- α-dilithium oxide: DFT (r2SCAN) harmonic volumetric heat capacity at 298 K (r2SCAN) 3.57 MJ/(m³·K)